According to r2SCAN meta-GGA, PdFe3As8 (P2/m, #10) has an energy above hull of 8 meV/atom, a cohesive energy of 3.60 eV/atom, a states at Fermi level of 0.22 per eV per atom, an unenhanced Sommerfeld coefficient of 6.2 mJ/(mol K²) and a density of 7.50 g/cm³.